DFT results

Formula, Space group, System, lab value, Theory, Calculated bandgap [eV]
KAuO2, Cmcm, -, -, HSE06, 3.23
BaAg2SnS4, I222, -, "band gap 1.88 eV (orthorhombic, single crystal)", r²SCANh, 1.42
TiNi4Pt, F-43m, -, -, r²SCAN+SOC, 0.00
Sr5Ge2N6, C2/c, -, -, HSE06, 2.51
La3Ga3Mo2O12, Ia-3d, -, -, r2SCAN, 1.26
Rb2PaUSe4, P2/m, -, -, HSE06, 0.00
ordered Mg0.8Hg0.2Se0.2Te0.8, Imm2, -, -, vdW-DF-cx, 1.55
AgAuTlBiCl6, R3, -, -, PBE0, 3.99
AgAuBr2Cl2, P-1, under biaxial strain of -4.5% in the (001) plane, -, GLLB-SC, 1.04
Sc2RuPt, P4/mmm, under biaxial strain of +2% in the (100) plane, -, r2SCAN, 0.00
CoP2, P21/c, -, -, r2SCAN, 0.22
Li2Mg3PaSe6, C2/m, -, -, HSE06, 2.68
Sc2S3, P21/m, -, Sc2S3 (Fddd): band gap 2.78 eV, vdW-DF2, 1.54
C26H26Br2N4O2, P-1, -, -, HSE06, 1.86
SrFe4P12 skutterudite, -, -, -, HSE06, 0.00
MgBe2N2, P-3m1, -, -, HSE06, 5.41
ScFe2Pt9, P4/mmm, -, -, r2SCAN, 0.00
Y2ZrNi2, Immm, -, -, r2SCAN, 0.00
TiZn2Si, P4/mmm, under biaxial strain of -1% in the (001) plane, -, HSEsol, 0.00
KInBr4, Pnna, -, -, HSE06, 4.10
MnSn2Se3, Pnma, -, -, HSE06, 0.82
Ca3VO4, P2/c, -, -, HISS, 4.28
Pd3BBi, Pm-3m, -, -, r2SCAN, 0.00
Rb2NaMnH6, P-3m1, -, -, PBEsol+SOC, 0.00